crystal & space group & system & theory & surface energy [J/m2] \\
\hline
NiCo2 & I41/amd, tetragonal & (001) slab, 5.2 Å film & PET-OMat-S (machine-learned potential) & 2.48 \\
ZnN2O6 & Pa-3, cubic & (100) slab & r2SCAN & 0.29 \\
AgCs3I2 & P-3m1, trigonal & (21-32) slab & r2SCAN & 0.15 \\
Ga7AgCa2 & P-4m2, tetragonal & (111) slab & r2SCAN & 0.85 \\
MnZrHf4Sb2 & I4/mcm, tetragonal & (100) slab & r2SCAN & 1.27 \\
GaPdLiF6 & P-31c, trigonal & (0001) slab, a half-occupied layer of Pd termination above 3 F & r2SCAN & 0.75 \\
In4PdLa & Cmcm, orthorhombic & (112) slab, In termination above Pd & r2SCAN & 0.79 \\
double perovskite InCs2SbCl6 & - & (111) slab & r2SCAN+rVV10 & 0.14 \\